Calculated properties

crystal & symmetry & system & expt. & functional & remark & result \\
\hline
Y$_5$SnTe$_4$ & I4/m, no. 87 & - & - & r²SCAN+rVV10 & - & bandgap calculated with spin–orbit coupling (SOC) 0.00 eV \\
Pd3PtAs8 & R-3 & - & - & r²SCAN+rVV10 & - & crystal density 8.56 g/cm^3; energy relative to competing phases 0 meV/atom; cohesive energy per atom 4.08 eV atom⁻¹; N(E$_F$) 0.07 per eV per atom \\
PbFCl-type SrBrF & - & - & - & r2SCAN meta-GGA & without LO-TO splitting & ω$_{max}$(Γ) 294 cm⁻¹ \\
GeS$_2$ & P4$_2$/nmc, no. 137 & neutral V$_\text{S}$ center, S-rich chemical potentials & - & r²SCAN+rVV10 & - & ΔE$_f$ 1.58 eV \\
Lu$_4$S$_3$O$_4$ & Amm2, no. 38 & - & - & HSE06 hybrid DFT & - & V/N 16.0 A^3/atom \\
Zn$_3$P$_2$ & R$\bar{3}$c, no. 167 & - & Zn3P2 (tetragonal, P42/nmc): density 4.55 g/cm³ (286 K) & r2SCAN meta-GGA & - & crystal density 4.974 g/cm^3; average nearest-neighbor distance 2.365 Å; a-axis length 6.200 Å; c lattice constant 15.53 Å; ⟨d⟩ from the P site to its 6 NNs 2.487 Å \\
BaAg2SiTe3Se & Cm & - & - & r²SCAN and r²SCAN+rVV10 & - & highest polar LO phonon frequency 411 cm⁻¹ \\
SrCaMnTiO6 & P21 & - & - & HSE06 hybrid DFT & - & calculated bandgap 2.91 eV \\